Simulation summary

orthorhombic BeCdPo₂ in Pmn2₁ by PET-MAD-S 1.6 (machine-learned potential) => lowest zone-center optical phonon frequency (negative if imaginary) 26.18 1/cm
rhombohedral As₃B₅N₂ in R3m, 3 GPa by PBEsol => lowest zone-center optical phonon frequency (negative if imaginary) 95.73 1/cm
orthorhombic CuPtS₂ in Pmna by PET-OMAD-S (machine-learned potential) => lowest zone-center optical phonon frequency (negative if imaginary) -33.86 1/cm
orthorhombic AuMg₂Sr in Cmcm by r2SCAN => lowest zone-center optical phonon frequency (negative if imaginary) 53.21 1/cm
monoclinic Cl₄In₂Zn in C2/m by LDA => lowest zone-center optical phonon frequency (negative if imaginary) 40.37 1/cm
Ta5Rh in P4/mmm, -2% biaxial strain in the (001) plane by HSE06 => lowest zone-center optical phonon frequency (negative if imaginary) 79.36 1/cm
tetragonal AlNi₇ in I4/mmm, (100) in-plane biaxial strain of -1.5% by EAM (force field) => lowest zone-center optical phonon frequency (negative if imaginary) 159.8 1/cm
Mn2CoSn in F-43m, +1.2% uniaxial strain along [111] by MACE-MPA-0 (machine-learned potential) => lowest zone-center optical phonon frequency (negative if imaginary) 142.4 1/cm
cubic RhScZn₄ in F4̄3m, uniaxial strain ε = -1.2% along [001] by r2SCAN => lowest zone-center optical phonon frequency (negative if imaginary) 97.20 1/cm
monoclinic Au₈Ba₂Bi₃Sb in Pm by PET-MAD-S 1.6 (machine-learned potential) (remark: doubtful: it relaxed to a cell whose proportions differ from the given one's by over 8%) => lowest zone-center optical phonon frequency (negative if imaginary) 18.49 1/cm
rhombohedral ordered Mg₀.₂Cd₀.₂Zn₀.₆S in R3m by PBEsol => lowest zone-center optical phonon frequency (negative if imaginary) 35.48 1/cm, one-third of the trace of the high-frequency dielectric tensor 5.718, long-wavelength refractive index n_∞ averaged over polarisation directions 2.391, n_e − n_o -0.002
cubic triiron silicide in Fm3̄m, uniaxial strain ε = -1.6% along [001] by PET-OMat-S (machine-learned potential) => lowest zone-center optical phonon frequency (negative if imaginary) 250.8 1/cm
tetragonal ordered CdS₀.₆Te₀.₄ in I4̄m2 by PET-OMAD-S+D3(BJ) (machine-learned potential) => lowest zone-center optical phonon frequency (negative if imaginary) 24.49 1/cm
rhombohedral In₂N₇Sc₂Y₃ in R3̄m by PBEsol => lowest zone-center optical phonon frequency (negative if imaginary) 62.18 1/cm
trigonal Al₁₀MoNb in P312 by PET-OMat-S (machine-learned potential) => lowest zone-center optical phonon frequency (negative if imaginary) 152.0 1/cm
D022 Ni₃V, (001) in-plane biaxial strain of -0.75% by PBEsol => lowest zone-center optical phonon frequency (negative if imaginary) 216.1 1/cm
rocksalt indium nitride in Fm3̄m, [110], [001] shear strain component = +6.75% by PBEsol => lowest zone-center optical phonon frequency (negative if imaginary) 269.1 1/cm
rhombohedral ordered MoS₀.₅SeTe₀.₅ in R3m, (0001) in-plane biaxial strain of -2.4% by MACE-MPA-0+D3(BJ) (machine-learned potential) => lowest zone-center optical phonon frequency (negative if imaginary) 17.98 1/cm
rhombohedral ordered Hg₀.₇₅Zn₀.₂₅Se in R3m, (112̄0) in-plane biaxial strain of +1% by r2SCAN => lowest zone-center optical phonon frequency (negative if imaginary) 18.37 1/cm
tetragonal CCd₂LaOs₂ in P4/mmm by PET-OMAD-S (machine-learned potential) => lowest zone-center optical phonon frequency (negative if imaginary) -47.90 1/cm
rhombohedral Na₃SbTe₃ in R3m by MACE-MPA-0 (machine-learned potential) (remark: doubtful: it relaxed to a cell whose proportions differ from the given one's by over 8%) => lowest zone-center optical phonon frequency (negative if imaginary) 46.74 1/cm
TiMo7 in P4/mmm, -3% biaxial strain in the (001) plane by EAM (force field) => lowest zone-center optical phonon frequency (negative if imaginary) 158.6 1/cm
tetragonal Co₂GeLaSi in I4mm by PBEsol => lowest zone-center optical phonon frequency (negative if imaginary) 144.6 1/cm, phonon-limited in-plane resistivity ρ_ab at 300 K 27.39 μΩ cm, phonon resistivity ρ_ph parallel to c at T = 300 K 11.99 μΩ cm, e-ph coupling constant 0.238, conduction-electron mean free path at 300 K 7.685 nm
ε-dititanium nitride in P4₂/mnm, uniaxial strain ε = -0.75% along [110] by PBEsol => lowest zone-center optical phonon frequency (negative if imaginary) 78.66 1/cm
tetragonal CaGa₂NiRu in I4̄m2 by HSEsol => lowest zone-center optical phonon frequency (negative if imaginary) 117.8 1/cm
cubic Ag₂LiSi in Fm3̄m, keeping the LiCu₂Si lattice by HSE06 => lowest zone-center optical phonon frequency (negative if imaginary) 176.3 1/cm
rhombohedral CZr₅ in R3̄m by PET-OMAD-S (machine-learned potential) => lowest zone-center optical phonon frequency (negative if imaginary) 17.65 1/cm
tetragonal Cs₄CuO₂RbTe in P4/mmm, [110], [001] shear strain component = +1.12% by HISS => lowest zone-center optical phonon frequency (negative if imaginary) 31.39 1/cm
Au2SiS3 in Cc by PBEsol => lowest zone-center optical phonon frequency (negative if imaginary) 26.05 1/cm, one-third of the trace of the high-frequency dielectric tensor 9.110, long-wavelength refractive index n_∞ averaged over polarisation directions 3.018
tetragonal PPt₃Y in P4mm, (001) in-plane biaxial strain of -2% by HSEsol => lowest zone-center optical phonon frequency (negative if imaginary) 85.69 1/cm
CuCdSn2Sb4 in I-4 by r2SCAN => lowest zone-center optical phonon frequency (negative if imaginary) 45.17 1/cm
orthorhombic Br₃F₂NbRb₂Se in Fmm2 by r2SCAN => lowest zone-center optical phonon frequency (negative if imaginary) -26.42 1/cm, one-third of the trace of the high-frequency dielectric tensor 3.115, long-wavelength refractive index n_∞ averaged over polarisation directions 1.765